When a sheet of HfTaS2Se2 [Cm] (2 layers) is calculated with r2SCAN+D3(BJ), the cleavage energy is 0.44 J/m2.
When cubic CuInCr4S8 [F-43m, No. 216] is calculated with DFT-HSE06, the calculated minimum direct band gap is 1.84 eV.
We ran DFT-r2SCAN on hexagonal Ag3Zn4 [P63/m, No. 176] (remark: metallic, and in good metals electrons carry most of the heat) and found that its K/G is 3.51, its longitudinal speed of sound is 3.99 km s⁻¹, its transverse sound velocity is 1.81 km s⁻¹, its average sound velocity is 2.04 km s⁻¹, its Θ_D is 245 K and its κ_L,min is 0.69 W/m·K.
When vacancy-ordered double perovskite Rb2SnBr6 [Fm-3m] is calculated with PBE0, the E_form is -1.33 eV/atom.
When monoclinic Sc2FeZn6 [C2/m, No. 12] is calculated with DFT-r2SCAN, the bulk modulus B_0 is 93 GPa.
We ran DFT-r2SCAN on Sr2Cu6P3 [P-62m] and found that its mean atomic volume is 17.7 A^3/atom.
When orthorhombic NiFeTa4O12 [Cmmm, No. 65] is calculated with r2SCAN+U, the K/G is 2.26, the longitudinal speed of sound is 6.32 km s⁻¹, the transverse sound velocity is 3.33 km s⁻¹, the average sound velocity is 3.73 km s⁻¹, the Θ_D is 492 K and the κ_L,min is 1.4 W/m·K.
We ran DFT-r2SCAN on tetragonal CoMn3N4 [I-42m, No. 121] and found that its modulus of rigidity (G) is 43.3 GPa, its Young's modulus of elasticity is 119 GPa, its Poisson coefficient is 0.38, its mass density is 5.33 g/cm^3, its bulk modulus (K) is 161 GPa and its universal anisotropy is 0.79.
When La5Si2 [C2/c] is calculated with DFT-r2SCAN, the electric field gradient V_zz at Si is 1.80 ×10²¹ V/m² and the η_Q(Si) is 0.42.
We ran DFT-r2SCAN on YAl2Sn2 [Cmcm] and found that its bulk resistivity times mean free path along the axis where the product is largest is 19.2 ×10⁻¹⁶ Ω m².
We ran r2SCAN+U+rVV10 on tetragonal Tl5CoCl8 [I-4m2, No. 119] and found that its E(VB) − E(VB−1) in the spin channel of the valence-band maximum is 0.00 eV.
We ran DFT-r2SCAN on orthorhombic CaCm2H8 [Immm, No. 71] and found that its occupation number n_6d per Cm atom is 2.2, its centre of the filled Cm 6d band with respect to the valence band maximum is -4.23 eV, its occupation number n_5f per Cm atom is 7.1, its centre of the filled Cm 5f band with respect to the valence band maximum is -3.52 eV, its n(H 1s) per atom summed over filled states is 1.2 and its centre of gravity of the occupied H 1s states with respect to the top of the valence band is -4.28 eV.
We ran DFT-r2SCAN on monoclinic Ba2PdIrO6 [C2/m, No. 12] and found that its formation energy relative to the convex hull is 72 meV per atom, its E_coh is 4.93 eV/atom, its mass density is 7.41 g/cm^3 and its spin-orbit-corrected formation energy per atom is -1.709 eV/atom.
When orthorhombic AuP [Imma, No. 74] (T = 600 K) is calculated with DFT-r2SCAN, the median MFP of heat-carrying phonons is 23 nm, the median group speed of heat-conducting phonon modes is 2.1 km s⁻¹ and the median τ of heat-carrying phonons is 14 ps.
When MnNiGe [P63/mmc] (spins up-up-down-down) is calculated with DFT-HSE06 (remark: doubtful), the ΔE vs. the calculation with initially parallel spins is 4.536 meV per Mn atom.
We ran DFT-r2SCAN on BiMgO3 [R3] and found that its E_form is -1.78 eV/atom.
We ran DFT-r2SCAN on tetragonal BeAl2SiN4 [I-42m, No. 121] and found that its effective mass of conduction electrons within the a–b plane is 0.33 m₀ and its m_e*[001] is 0.54 m₀.
When antiperovskite Ce3AlC is calculated with DFT-r2SCAN, the frequency-pressure slope of the highest phonon mode is 13.2 cm-1/GPa, the mode Grüneisen parameter of the highest-frequency phonon is 2.67, the lowest mode Grüneisen parameter γ_i, excluding modes below 50 cm-1 is -0.7 and the K_0 is 58 GPa.
We ran r2SCAN+rVV10 on tetragonal Rb2NbOCl5 [I4mm, No. 107] and found that its mean Bader atomic volume of rubidium is 27.4 Å3, its mean Bader atomic volume of niobium is 10.6 Å3, its mean Bader atomic volume of oxygen is 20.7 Å3 and its mean Bader atomic volume of chlorine is 30.3 Å3.
When free holes in chalcopyrite cadmium tin arsenide is calculated with r2SCAN+SOC (remark: The undoped crystal's own electrons and holes change the coefficient by 10 μV/K or more up to 10¹⁹ per cm³ at 300 K, up to 10¹⁹ at 600 K and up to 10²⁰ at 900 K, and the second set's often at heavier doping and lower temperature too. Those values, of which some even have their sign reversed, hang on the gap, and on giving electrons and holes the same relaxation time. r2SCAN usually makes a gap too narrow. HSE06 gives these bands a gap of 0.25 eV), the Seebeck coefficient S at T = 600 K and doping concentration 1e+18 cm⁻³ is -43 μV K⁻¹, the Seebeck coefficient S at T = 600 K and doping concentration 1e+19 cm⁻³ is 159 μV K⁻¹, the Seebeck coefficient S at T = 600 K and doping concentration 1e+20 cm⁻³ is 180 μV K⁻¹ and the Seebeck coefficient S at T = 600 K and doping concentration 1e+21 cm⁻³ is 79 μV K⁻¹.
When Pa2Pu3ZrN6 [C2/m] is calculated with DFT-r2SCAN, the plasma frequency is 2.60 eV, the Fermi velocity v_F (rms) is 3.45 ×10⁵ m/s, the resistivity–mean free path product (ρλ) is 28.1 ×10⁻¹⁶ Ω m², the ω_p,min is 2.25 eV, the plasma frequency along the direction where it is highest is 3.14 eV and the figure of merit ρλ along the optimal transport axis is 21.2 ×10⁻¹⁶ Ω m².
We ran DFT-HSE06 on Na2FeRhO4 [P2/m] and found that its maximum absolute local magnetic moment on Fe (atomic-sphere integration) is 4.06 Bohr magnetons and its maximum absolute local magnetic moment on O (atomic-sphere integration) is 0.21 Bohr magnetons.
We ran DFT-r2SCAN on rhombohedral Y8GeAs4S3 [R-3m, No. 166] and found that its DOS(E_F) is 0.21 per eV per atom.
When orthorhombic Na2PtS2 [Cmc21, No. 36] is calculated with PET-OMat-S (machine-learned potential), the E_form is -0.88 eV/atom.
We ran DD-RSH-CAM with spin-orbit coupling on cubic ordered In0.875Al0.125As [F-43m, No. 216] and found that its calculated electronic band gap is 0.67 eV.
We ran DFT-r2SCAN on monoclinic La(SeO3)F [P21/c, No. 14] and found that its modulus of rigidity (G) is 26 GPa and its Young's modulus of elasticity is 69 GPa.
When monoclinic ZnIn2Cl2F2 [C2/m, No. 12] is calculated with DFT-HSE06, the calculated electronic band gap is 2.09 eV.
We ran r2SCAN+U on monoclinic Fe2TiO5 (ferric titanate) [C2/c, No. 15] (T = 600 K) and found that its force from third-order IFCs as % of that from second-order IFCs at classical thermal displacements is 21, its four-phonon percentage of the total scattering rate of heat-carrying phonons is 16 and its percentage contribution of tunneling to thermal conductivity is 36.
We ran r2SCAN with HSE06 band edges on nitrogen incorporated on the oxygen sublattice (N_O) in trigonal CsSb(PO4)2 [P-3, No. 147] (6g site at (0.06, 0.35, 0.37)) and found that its zero-phonon line for electron capture in charge state 0 is 2.65 eV, its Franck–Condon relaxation energy on electron trapping by the 0 charge state is 1.44 eV, its mean phonon energy ħω for electron capture at q = 0 is 77 meV, its HR factor S, lower limit (e⁻ capture, charge state 0) is 18.7, its classical nonradiative multiphonon (NMP) barrier for electron capture in charge state 0 is 0.25 eV and its emission peak energy for radiative electron capture in charge state 0 is 1.21 eV.
We ran GAM on tetragonal Ba2Zn2AsSbF2 [P4mm, No. 99] and found that its E_form is -1.67 eV/atom.
When triclinic BaCaLaBiO6 [P-1, No. 2] is calculated with r2SCAN+SOC, the spin-orbit-induced spin splitting in the valence band is 0.00 meV, the spin-splitting parameter α of the valence band is 0.00 eV Å, the conduction-electron spin splitting is 0.00 meV and the conduction band spin splitting parameter α_c is 0.00 eV Å.
When a lutetium self-interstitial (Lu_i) in M-type lutetium tantalate [C2/c, No. 15] (defect formation energy minimized over growth conditions) is calculated with r2SCAN with HSE06 band edges, the formation energy at the VBM for charge state +3 is -6.06 eV, the formation energy at the VBM for charge state +2 is -2.27 eV, the formation energy at the VBM for charge state +1 is 1.87 eV and the formation energy at the VBM for charge state 0 is 6.59 eV.